Simulation summary

formula & space group & functional & result \\
\hline
Bi2MgTe4 & Fd-3m & r2SCAN+rVV10 & unit-cell volume 2023 Å³; number of atoms in the cell 56 \\
MgZn$_{7}$O$_{8}$ & Cm, No. 8 & HSE06 hybrid DFT & conventional cell volume 381.4 Å³; number of atoms in the cell 32 \\